{"formula": "YBiO4", "sg": "P21/c, No. 14", "xc": "DFT-r2SCAN", "hole mass (along b) [m_e]": 2.5, "hole mass (at 8° from the normal to the ab plane) [m_e]": 7.3, "hole mass (at 8° from a) [m_e]": 16}
{"formula": "BiThNSe2", "sg": "P4/nmm, No. 129", "xc": "r2SCAN+rVV10", "hole mass (in the ab plane) [m_e]": 0.98}